Simulation summary

Calculations on NaLiBaSnO4 (I-4) with r²SCAN yield a one-third of the trace of the high-frequency dielectric tensor of 3.367, a n_avg (long-wavelength limit, mean over directions) of 1.835 and a signed birefringence (nε − nω) of 0.021. Calculations on DyFe2B2 (I4/mmm) with r²SCAN yield an optical dielectric constant (real part, 633 nm) of 4.3 and an imaginary part of the dielectric constant at a wavelength of 633 nm of 17.